First-principles data

Q: What does RPA@r2SCAN give for CaInAsSe [R3m, #160]?
A: The formation energy from the elements is -1.01 eV/atom.

Q: What does PBEsol+D3 give for KSnP [R3m, #160]?
A: The formation energy from the elements is -0.38 eV/atom.

Q: What does r²SCAN give for KCdAs [Pnma, #62]?
A: The formation energy from the elements is -0.54 eV/atom.

Q: What does r²SCAN give for MgZr₄O₉ [C2/m, #12]?
A: The formation energy from the elements is -3.57 eV/atom.

Task: estimate the MACE-MPA-0 (machine-learned potential) result for Ir₃Pt [R3̄m, #166].
Answer: formation energy from the elements 0.02 eV/atom

Q: What does r²SCAN give for Ba4PtO6 [R-3c]?
A: The formation energy from the elements is -2.37 eV/atom.

Q: What does r²SCAN give for NdNiIn4 [Cmcm]?
A: The formation energy from the elements is -0.46 eV/atom.

Q: What does r²SCAN give for VFeCoRh [Pmmm] (remark: doubtful)?
A: The formation energy from the elements is -0.21 eV/atom.

Task: estimate the LDA result for Rb₂TeO₄ [I4/mmm, #139] (remark: doubtful: it includes the strain energy of another functional's geometry).
Answer: formation energy from the elements -1.71 eV/atom

Q: What does r²SCAN give for AgTaS3 [Cmcm]?
A: The formation energy from the elements is -0.80 eV/atom.

Q: What does RPA@r2SCAN give for Mg₂AlTaO₆ [R3, #146]?
A: The formation energy from the elements is -3.14 eV/atom.

Task: estimate the r²SCAN result for BaLaYHfO₆ [P2₁, #4].
Answer: formation energy from the elements -3.69 eV/atom

Q: What does GGA-PBEsol give for SrV₂O₆ [C2/m, #12]?
A: The formation energy from the elements is -2.65 eV/atom.

Task: estimate the r²SCAN result for a random alloy of MgTa0.214Bi1.786O6 [P42/mnm].
Answer: formation energy from the elements -1.57 eV/atom

Q: What does LDA give for AlSH [P6̄m2, #187]?
A: The formation energy from the elements is -0.35 eV/atom.

Q: What does r2SCAN+rVV10 give for Ba₅O₄(OH)₂ [P3̄m1, #164]?
A: The formation energy from the elements is -2.46 eV/atom.